Calculated properties

crystal & space group & case & measured & functional & result \\
\hline
Cs3Ag4Te3Cl & #187 & - & - & DFT (r2SCAN) & calculated density 4.74 g/cm^3; cohesive energy of the solid 2.72 eV per atom \\
Rb4ZrTe3Se & #62 & - & - & DFT (r2SCAN) & calculated direct band gap 2.67 eV \\
antifluorite sodium monoxide & - & - & formation enthalpy -99 kcal/mol, or -1.43 eV/atom (298 K) & DFT (r2SCAN) & formation enthalpy -1.36 eV per atom \\
MnSO4 & I41/a & - & MnSO4 (CrVO4 type): ordered moment 4.8 μB (for Mn, neutron diffraction) & r²SCAN+U & highest magnetic moment on any atom 4.31 μ_B; saturation magnetisation μ_0M_s 0.00 T; energy of the lowest non-ferromagnetic order relative to the ferromagnetic state -2 meV per magnetic atom \\
Li3NiCoO5 & P-1 & - & - & r²SCAN+U & calculated direct band gap 0.85 eV \\
ThPa3Co4Sn4 & #5 & no spin & - & DFT (r2SCAN) & calculated density 10.30 g/cm^3; cohesive energy of the solid 5.15 eV per atom; density of states at the Fermi level 0.687 per eV per atom \\
Sr2Be5P7 & P-4m2 & - & - & DFT (r2SCAN) & formation enthalpy -0.51 eV per atom \\
ordered Mg0.5Cd0.5SnO3 & #146 & at 8 GPa & - & MS2 & CBM effective mass 0.24 mₑ \\
Li5CuN2 & #191 & - & - & DFT (r2SCAN) & calculated density 2.43 g/cm^3; energy relative to competing phases 7 meV atom⁻¹; cohesive energy of the solid 3.09 eV per atom \\
ordered BaHf0.5Zr0.5O3 & #225 & - & - & PBEsol, harmonic & minimum PBEsol ω_opt at Γ (< 0 if imaginary) -56 1/cm; PBEsol maximum zone-center phonon frequency without the nonanalytic term 805 1/cm; PBEsol-calculated frequency of the lowest-lying cell-doubling phonon (negative for an unstable mode) 60 1/cm; most negative imaginary-mode wavenumber calculated with the PBEsol functional (0 if none) -56 1/cm; PBEsol highest phonon frequency ω_max 805 1/cm; PBEsol phonon frequency of the octahedral tilting mode (imaginary shown as negative) -56 1/cm \\
AgBiAsI & #156 & (11-20) facet, 8.5 Å film & - & DFT-PBE & surface energy per unit area 0.24 J m-2 \\
orthorhombic barium metatitanate & - & - & BaTiO3 (tetragonal, P4mm): band gap 3.2 eV (approximate) & hybrid DFT (HSE06) & calculated energy gap 3.74 eV \\